Computed values

crystal; functional; remark; mean Born charge (Al) [e]; mean Born charge (Hf) [e]; mean Born charge (O) [e]; mean Born charge (Si) [e]; mean Born charge (Zr) [e]
HfO2–Al2O3–SiO2–ZrO2 glass (69.7 mol% HfO2, 12.4 mol% Al2O3, 9 mol% SiO2, 9 mol% ZrO2); r2SCAN+rVV10; a learned potential made the glass; 3.00; 4.86; -2.30; 3.56; 5.01